crystal & symmetry & method & remark & result \\
\hline
BiInS3 & Pnma & r²SCAN+rVV10 & - & elastic stiffness constant C$_{11}$ 59.1 GPa; elastic stiffness constant C$_{12}$ 29.6 GPa; elastic stiffness constant C$_{13}$ 32.4 GPa; elastic stiffness constant C$_{22}$ 95.1 GPa; elastic stiffness constant C$_{23}$ 24.7 GPa; elastic stiffness constant C$_{33}$ 69.1 GPa \\
tetragonal ZrMnCoP$_{2}$ & I$\bar{4}$m2, tetragonal & r²SCAN & - & elastic stiffness constant C$_{11}$ 395 GPa; elastic stiffness constant C$_{12}$ 127 GPa; elastic stiffness constant C$_{13}$ 135 GPa; elastic stiffness constant C$_{33}$ 335 GPa; elastic stiffness constant C$_{44}$ 113 GPa; elastic stiffness constant C$_{66}$ 146 GPa \\
tetragonal LaBiCu$_{2}$O$_{2}$Se$_{2}$ & P4mm, tetragonal & r²SCAN & - & elastic stiffness constant C$_{11}$ 160 GPa; elastic stiffness constant C$_{12}$ 52.8 GPa; elastic stiffness constant C$_{13}$ 57.0 GPa; elastic stiffness constant C$_{33}$ 99.9 GPa; elastic stiffness constant C$_{44}$ 16.0 GPa; elastic stiffness constant C$_{66}$ 39.8 GPa \\
NbNiB2 & Pnma & r²SCAN & - & elastic stiffness constant C$_{44}$ 227 GPa; elastic stiffness constant C$_{55}$ 160 GPa; elastic stiffness constant C$_{66}$ 210 GPa \\
tetragonal TiCuZn$_{6}$ & P4/mmm, tetragonal & r²SCAN & - & elastic stiffness constant C$_{11}$ 196 GPa; elastic stiffness constant C$_{12}$ 47.1 GPa; elastic stiffness constant C$_{13}$ 91.1 GPa; elastic stiffness constant C$_{33}$ 151 GPa; elastic stiffness constant C$_{44}$ 73.5 GPa; elastic stiffness constant C$_{66}$ 33.6 GPa \\
tetragonal V$_{4}$W$_{3}$Mo$_{4}$ & I4/mmm, tetragonal & r²SCAN & - & elastic stiffness constant C$_{11}$ 453 GPa; elastic stiffness constant C$_{12}$ 155 GPa; elastic stiffness constant C$_{13}$ 161 GPa; elastic stiffness constant C$_{33}$ 445 GPa; elastic stiffness constant C$_{44}$ 70.7 GPa; elastic stiffness constant C$_{66}$ 83.0 GPa \\
orthorhombic YPd$_{5}$P$_{2}$ & Immm, orthorhombic & r²SCAN & - & elastic stiffness constant C$_{44}$ 1.0 GPa; elastic stiffness constant C$_{55}$ 49.2 GPa; elastic stiffness constant C$_{66}$ 50.1 GPa \\
rhombohedral ordered Sc$_{2}$Mg$_{0.5}$Zn$_{0.5}$Ag & R$\bar{3}$m, rhombohedral & r²SCAN & - & elastic stiffness constant C$_{11}$ 133 GPa; elastic stiffness constant C$_{12}$ 56.2 GPa; elastic stiffness constant C$_{13}$ 39.7 GPa; elastic stiffness constant C$_{33}$ 146 GPa; elastic stiffness constant C$_{44}$ 27.0 GPa; elastic stiffness constant C$_{14}$ -11.7 GPa \\
orthorhombic In$_{3}$PTe$_{3}$ & Pmn2$_{1}$, orthorhombic & r²SCAN+rVV10 & - & elastic stiffness constant C$_{11}$ 71.7 GPa; elastic stiffness constant C$_{12}$ 11.8 GPa; elastic stiffness constant C$_{13}$ 26.4 GPa; elastic stiffness constant C$_{22}$ 60.3 GPa; elastic stiffness constant C$_{23}$ 26.3 GPa; elastic stiffness constant C$_{33}$ 50.6 GPa \\
tetragonal La$_{2}$Pd$_{4}$AlGe$_{3}$ & P$\bar{4}$m2, tetragonal & r²SCAN & - & elastic stiffness constant C$_{11}$ 174 GPa; elastic stiffness constant C$_{12}$ 68.7 GPa; elastic stiffness constant C$_{13}$ 101 GPa; elastic stiffness constant C$_{33}$ 158 GPa; elastic stiffness constant C$_{44}$ 51.5 GPa; elastic stiffness constant C$_{66}$ 22.9 GPa \\
Sr3Ca2Si2N6 & C2/c & r²SCAN & - & elastic stiffness constant C$_{44}$ 54.0 GPa; elastic stiffness constant C$_{55}$ 53.4 GPa; elastic stiffness constant C$_{66}$ 52.5 GPa; elastic stiffness constant C$_{15}$ -2.0 GPa; elastic stiffness constant C$_{25}$ -7.9 GPa; elastic stiffness constant C$_{35}$ -10.5 GPa \\
rhombohedral Bi$_{3}$Zn$_{2}$Ta$_{3}$O$_{14}$ & R$\bar{3}$m, rhombohedral & r²SCAN & - & elastic stiffness constant C$_{11}$ 298 GPa; elastic stiffness constant C$_{12}$ 117 GPa; elastic stiffness constant C$_{13}$ 118 GPa; elastic stiffness constant C$_{33}$ 241 GPa; elastic stiffness constant C$_{44}$ 76.0 GPa; elastic stiffness constant C$_{14}$ -6.2 GPa \\
Sr3Al2WO9 & P-3m1 & r²SCAN & - & elastic stiffness constant C$_{11}$ 344 GPa; elastic stiffness constant C$_{12}$ 105 GPa; elastic stiffness constant C$_{13}$ 81.6 GPa; elastic stiffness constant C$_{33}$ 364 GPa; elastic stiffness constant C$_{44}$ 95.7 GPa; elastic stiffness constant C$_{14}$ 33.3 GPa \\
monoclinic SrLaIr & P2$_{1}$/m, monoclinic & r²SCAN & - & elastic stiffness constant C$_{46}$ 5.5 GPa \\
La2MgZn2 & Cmmm & r²SCAN & - & elastic stiffness constant C$_{44}$ 20.4 GPa; elastic stiffness constant C$_{55}$ 22.3 GPa; elastic stiffness constant C$_{66}$ 33.9 GPa \\
KNO2 & Cm & r²SCAN & - & elastic stiffness constant C$_{44}$ 7.9 GPa; elastic stiffness constant C$_{55}$ 11.2 GPa; elastic stiffness constant C$_{66}$ 2.8 GPa; elastic stiffness constant C$_{15}$ 8.6 GPa; elastic stiffness constant C$_{25}$ -5.5 GPa; elastic stiffness constant C$_{35}$ 0.7 GPa \\
tetragonal Ti$_{4}$IrZn$_{3}$ & P4/mmm, tetragonal & r²SCAN & - & elastic stiffness constant C$_{11}$ 260 GPa; elastic stiffness constant C$_{12}$ 58.0 GPa; elastic stiffness constant C$_{13}$ 128 GPa; elastic stiffness constant C$_{33}$ 161 GPa; elastic stiffness constant C$_{44}$ 82.8 GPa; elastic stiffness constant C$_{66}$ 26.8 GPa \\
Heusler Ni$_{2}$MnSn & Fm$\bar{3}$m, cubic & r²SCAN & - & elastic stiffness constant C$_{11}$ 174 GPa; elastic stiffness constant C$_{12}$ 143 GPa; elastic stiffness constant C$_{44}$ 93.1 GPa \\
Sr2NiPd4Sn3 & P-4m2 & r²SCAN & - & elastic stiffness constant C$_{11}$ 105 GPa; elastic stiffness constant C$_{12}$ 54.6 GPa; elastic stiffness constant C$_{13}$ 78.9 GPa; elastic stiffness constant C$_{33}$ 112 GPa; elastic stiffness constant C$_{44}$ 20.0 GPa; elastic stiffness constant C$_{66}$ 14.1 GPa \\
CuMgAuO4 & Imma & r²SCAN & elastically unstable & elastic stiffness constant C$_{44}$ 17.0 GPa; elastic stiffness constant C$_{55}$ -10.4 GPa; elastic stiffness constant C$_{66}$ 15.1 GPa \\
monoclinic Ca$_{8}$AgZn$_{2}$ & C2/m, monoclinic & r²SCAN & - & elastic stiffness constant C$_{46}$ 2.1 GPa \\
monoclinic La$_{6}$YAl$_{2}$ & C2/m, monoclinic & r²SCAN & - & elastic stiffness constant C$_{46}$ 1.4 GPa \\
BaCa2Ga2Ge2 & Immm & r²SCAN & - & elastic stiffness constant C$_{11}$ 114 GPa; elastic stiffness constant C$_{12}$ 16.5 GPa; elastic stiffness constant C$_{13}$ 22.4 GPa; elastic stiffness constant C$_{22}$ 87.4 GPa; elastic stiffness constant C$_{23}$ 28.3 GPa; elastic stiffness constant C$_{33}$ 106 GPa \\
orthorhombic NbNiAl & Imma, orthorhombic & r²SCAN & - & elastic stiffness constant C$_{11}$ 392 GPa; elastic stiffness constant C$_{12}$ 84.8 GPa; elastic stiffness constant C$_{13}$ 102 GPa; elastic stiffness constant C$_{22}$ 351 GPa; elastic stiffness constant C$_{23}$ 110 GPa; elastic stiffness constant C$_{33}$ 358 GPa \\
tetragonal KTeOF$_{3}$ & P4$_{2}$/n, tetragonal & r²SCAN & - & elastic stiffness constant C$_{16}$ -0.6 GPa \\
orthorhombic SbTe$_{3}$ & Pmmm, orthorhombic & r²SCAN+rVV10 & elastically unstable & elastic stiffness constant C$_{11}$ 135 GPa; elastic stiffness constant C$_{12}$ 26.5 GPa; elastic stiffness constant C$_{13}$ 48.6 GPa; elastic stiffness constant C$_{22}$ 59.3 GPa; elastic stiffness constant C$_{23}$ 49.2 GPa; elastic stiffness constant C$_{33}$ 54.7 GPa \\
TiTaS3 & P21/m & r²SCAN & - & elastic stiffness constant C$_{46}$ 13.0 GPa \\
triclinic C$_{22}$H$_{20}$Mn$_{2}$N$_{4}$O$_{12}$P$_{2}$ & P$\bar{1}$, triclinic & r²SCAN+rVV10 & - & elastic stiffness constant C$_{44}$ 10.4 GPa; elastic stiffness constant C$_{55}$ 4.7 GPa; elastic stiffness constant C$_{66}$ 13.4 GPa; elastic stiffness constant C$_{14}$ -0.2 GPa; elastic stiffness constant C$_{15}$ -0.8 GPa; elastic stiffness constant C$_{16}$ -4.4 GPa \\
monoclinic Cs$_{3}$NpO$_{4}$(OH)$_{2}$·3H$_{2}$O & C2/c, monoclinic & r²SCAN & - & elastic stiffness constant C$_{11}$ 45.3 GPa; elastic stiffness constant C$_{12}$ 18.9 GPa; elastic stiffness constant C$_{13}$ 15.5 GPa; elastic stiffness constant C$_{22}$ 40.3 GPa; elastic stiffness constant C$_{23}$ 17.0 GPa; elastic stiffness constant C$_{33}$ 47.5 GPa \\
orthorhombic CaRhBi & Pnma, orthorhombic & r²SCAN & - & elastic stiffness constant C$_{11}$ 97.3 GPa; elastic stiffness constant C$_{12}$ 45.3 GPa; elastic stiffness constant C$_{13}$ 57.3 GPa; elastic stiffness constant C$_{22}$ 140 GPa; elastic stiffness constant C$_{23}$ 80.7 GPa; elastic stiffness constant C$_{33}$ 130 GPa \\
tetragonal Sr$_{2}$CoHfO$_{6}$ & P4/mmm, tetragonal & r²SCAN+U & - & elastic stiffness constant C$_{11}$ 322 GPa; elastic stiffness constant C$_{12}$ 79.6 GPa; elastic stiffness constant C$_{13}$ 86.0 GPa; elastic stiffness constant C$_{33}$ 340 GPa; elastic stiffness constant C$_{44}$ 87.3 GPa; elastic stiffness constant C$_{66}$ 85.4 GPa \\
monoclinic Sc$_{2}$CrF$_{8}$ & C2/m, monoclinic & r²SCAN+U & elastically unstable & elastic stiffness constant C$_{44}$ -7.2 GPa; elastic stiffness constant C$_{55}$ 68.0 GPa; elastic stiffness constant C$_{66}$ 20.4 GPa; elastic stiffness constant C$_{15}$ -44.9 GPa; elastic stiffness constant C$_{25}$ 13.2 GPa; elastic stiffness constant C$_{35}$ -1.0 GPa \\